Simulation summary

[HSE] Ca2 Ge1 Mg2 Si1 (Pmn2_1): theoretical energy gap = 0.3 eV
[r²SCAN] Mo3 W1 Zr2 (R-3m): theoretical energy gap = 0.0 eV
[HSE] Cs2 O6 Pu1 Sr1 (Fm-3m): theoretical energy gap = 2.5 eV
[HSE] Au1 S2 Ta1 (P6_3/mmc): theoretical energy gap = 0.0 eV
[HSE] Hf4NbMoC4N2 (C2): theoretical energy gap = 0.0 eV
[HISS] Cd1 Ge2 Mn3 (P6/mmm): theoretical energy gap = 0.0 eV
[HSE] Al7 As7 In1 P1 (Cm), +3% biaxial strain parallel to (100): theoretical energy gap = 2.0 eV
[HSE] Ba1 Cd1 (Pm-3m), (110) slab, 11.7 Å thick layer: theoretical energy gap = 0.0 eV
[SCAN] Ge4 Se5 Sn1 (C2/m), -1% [100] uniaxial strain: theoretical energy gap = 0.0 eV
[GW (G0W0 from r2SCAN)] Al1 Ca2 O6 Ta1 (P2_1/c), start: r²SCAN: theoretical energy gap = 6.7 eV
[HSE] P2 Se6 Zn2 (R-3): theoretical energy gap = 2.2 eV
[GGA-PBEsol] Ga2 In1 N3 (P3m1), +2.4% (0001) biaxial strain, out-of-plane dimension fixed: theoretical energy gap = 0.3 eV
[r²SCAN] Ca1 Mg3 O4 (P6_3/mmc): theoretical energy gap = 4.8 eV
[r²SCAN] Ba2 Cu5 Pd5 (Pmmm): theoretical energy gap = 0.0 eV
[r²SCAN] Pd2SbAs2P (P21): theoretical energy gap = 0.0 eV
[HSE] N1 Sn1 Te1 (P2_1/c): theoretical energy gap = 0.9 eV